formula	space group	case	theory	result
Sr2BiScO6	P21/c	Eu on Sr's site, in the growth that favours it most	r²SCAN with HSE06 band edges	formation energy with the Fermi level at midgap -0.12 eV
Ni12CuB5	Immm, no. 71	-	r2SCAN	nickel 3d occupation number per atom 8.8; mean energy of the filled nickel 3d states measured from the Fermi level -2.22 eV; copper 3d occupation number per atom 9.7; mean energy of the filled copper 3d states measured from the Fermi level -2.95 eV; boron 2p occupation number per atom 2.7; mean energy of the filled boron 2p states measured from the Fermi level -5.40 eV